## InYNAs (P3m1)
DFT-LDA results
unit-cell volume: 87.15 Å³
number of formula units Z: 1
volume per atom: 21.79 Å³

## Mo3PtB4 (Pmmm)
r²SCAN results
unit-cell volume (Z = 1): 83.36 Å³

## HfAuAl (F-43m)
PET-MAD-S 1.6 (machine-learned potential) results
unit-cell volume: 244.0 Å³
number of atoms in the cell: 12

## C4H2N3O4Rb (P2_1/c)
r2SCAN+rVV10 results
unit-cell volume: 627.8 Å³
number of atoms in the cell: 56

## K3OCl (P4/mbm)
WC results
unit-cell volume (Z = 2): 265.0 Å³
volume per atom: 26.50 Å³

## ZrSnO3 (Amm2)
r2SCAN+rVV10 results
unit-cell volume: 143.8 Å³
number of atoms in the cell: 10
volume per atom: 14.38 Å³

## YNaOS (R-3m)
GAM results
unit-cell volume (hexagonal axes): 447.3 Å³
number of atoms in the cell: 24

## half-Heusler CdCuSb
rSCAN results
unit-cell volume (12 atoms): 252.2 Å³

## MgMnPt2 (Cmmm)
r2SCAN+rVV10 results
unit-cell volume (8 atoms): 120.6 Å³

## InAl3Sb4 (R3m)
GGA-PBE results
unit-cell volume (hexagonal axes): 764.9 Å³
number of formula units Z: 3

## KLaSiS4 (P21)
r²SCAN results
unit-cell volume (Z = 2): 368.3 Å³

## TcGe (Pnma)
r²SCAN results
unit-cell volume: 121.1 Å³
number of atoms in the cell: 8
volume per atom: 15.14 Å³

## LiTaOsSi (F-43m)
MS2 results
unit-cell volume (16 atoms): 218.3 Å³

## Ag2InBS4 (I-4)
GGA-PBEsol results
unit-cell volume: 313.4 Å³
number of atoms in the cell: 16
volume per atom: 19.59 Å³

## Al2O3 (P63/mmc)
SevenNet-0 (machine-learned potential) results
unit-cell volume (10 atoms): 92.58 Å³
volume per atom: 9.258 Å³

## Hg2CoMoO6 (P1)
r2SCAN+U results
unit-cell volume (Z = 1): 174.8 Å³
volume per atom: 17.48 Å³